PET-OMAD-S (machine-learned potential) run on NaLiBaCa5N2 (space group Amm2) finished: cell volume V = 603.6 Å³, number of formula units Z = 2, volume per atom = 30.18 Å³
DFT (r2SCAN) run on trigonal Fe9Al2Pt (space group P-3m1) finished: cell volume V (12 atoms) = 150.6 Å³